Calculated properties

formula  space group  case  functional  result  experiment
CdCa₂Sb₂  #36  temperature: 300  Boltzmann equation in r²SCAN+rVV10  average lattice thermal conductivity at 300 K from the Boltzmann transport equation with r2SCAN 0.73 W m⁻¹ K⁻¹; worst-direction phonon thermal conductivity kph at 300 K (Boltzmann transport, r2SCAN) 0.57 W m⁻¹ K⁻¹; κph anisotropy ratio (max/min, 300 K, r2SCAN-BTE) 1.76; mean fractional phonon linewidth ⟨Γ/ω⟩ at T = 300 K from vdW-corrected r²SCAN 6.6 %; off-diagonal share of the phonon thermal conductivity at 300 K (r2SCAN including dispersion interactions) 20 %  -
Bi₂Mg₂Ba  #164  temperature: 300  Boltzmann equation in r²SCAN  average lattice thermal conductivity at 300 K from the Boltzmann transport equation with r2SCAN 6.71 W m⁻¹ K⁻¹; worst-direction phonon thermal conductivity kph at 300 K (Boltzmann transport, r2SCAN) 6.30 W m⁻¹ K⁻¹; κph anisotropy ratio (max/min, 300 K, r2SCAN-BTE) 1.10; average frequency-normalised phonon linewidth at 300 K (Boltzmann transport, r2SCAN) 0.73 %; wave-like tunneling fraction of the lattice thermal conductivity at 300 K from the Boltzmann transport equation with r2SCAN 0.65 %  -
Th₃As₄  #220  temperature: 300  Boltzmann equation in r²SCAN  average lattice thermal conductivity at 300 K from the Boltzmann transport equation with r2SCAN 3.26 W m⁻¹ K⁻¹; worst-direction phonon thermal conductivity kph at 300 K (Boltzmann transport, r2SCAN) 3.26 W m⁻¹ K⁻¹; κph anisotropy ratio (max/min, 300 K, r2SCAN-BTE) 1.00; average frequency-normalised phonon linewidth at 300 K (Boltzmann transport, r2SCAN) 0.72 %; wave-like tunneling fraction of the lattice thermal conductivity at 300 K from the Boltzmann transport equation with r2SCAN 3.93 %  thermal conductivity = 5.44 W/(m K)
ZnCdHg₂Se₄  #121  temperature: 300  Boltzmann equation in r²SCAN+rVV10  average lattice thermal conductivity at 300 K from the Boltzmann transport equation with r2SCAN 0.71 W m⁻¹ K⁻¹; worst-direction phonon thermal conductivity kph at 300 K (Boltzmann transport, r2SCAN) 0.48 W m⁻¹ K⁻¹; κph anisotropy ratio (max/min, 300 K, r2SCAN-BTE) 1.72; average frequency-normalised phonon linewidth at 300 K (Boltzmann transport, r2SCAN) 5.65 %; wave-like tunneling fraction of the lattice thermal conductivity at 300 K from the Boltzmann transport equation with r2SCAN 15.49 %  -
Cd₃Cu₆Sb₄S₁₂  #146  temperature: 300  Boltzmann equation in r²SCAN  average lattice thermal conductivity at 300 K from the Boltzmann transport equation with r2SCAN 2.53 W m⁻¹ K⁻¹; worst-direction phonon thermal conductivity kph at 300 K (Boltzmann transport, r2SCAN) 2.52 W m⁻¹ K⁻¹; κph anisotropy ratio (max/min, 300 K, r2SCAN-BTE) 1.01; mean phonon Γ/ω (r2SCAN, 300 K) 2.6 %; off-diagonal share of κ_lat at 300 K with the r2SCAN meta-GGA 8.00 %  -
ZnCu₂GeTeS₃  #1  temperature: 300  Boltzmann equation in r²SCAN  average lattice thermal conductivity at 300 K from the Boltzmann transport equation with r2SCAN 6.15 W m⁻¹ K⁻¹; worst-direction phonon thermal conductivity kph at 300 K (Boltzmann transport, r2SCAN) 5.75 W m⁻¹ K⁻¹; κph anisotropy ratio (max/min, 300 K, r2SCAN-BTE) 1.14; average frequency-normalised phonon linewidth at 300 K (Boltzmann transport, r2SCAN) 2.80 %; wave-like tunneling fraction of the lattice thermal conductivity at 300 K from the Boltzmann transport equation with r2SCAN 1.77 %  -
Al₂Si₂O₇  #15  temperature: 300  Boltzmann equation in r²SCAN  average lattice thermal conductivity at 300 K from the Boltzmann transport equation with r2SCAN 21.74 W m⁻¹ K⁻¹; minimum over directions of the r2SCAN lattice thermal conductivity (LTC) at 300 K 20.1 W m⁻¹ K⁻¹; κph anisotropy ratio (max/min, 300 K, r2SCAN-BTE) 1.20; average frequency-normalised phonon linewidth at 300 K (Boltzmann transport, r2SCAN) 0.74 %; wave-like tunneling fraction of the lattice thermal conductivity at 300 K from the Boltzmann transport equation with r2SCAN 2.51 %  -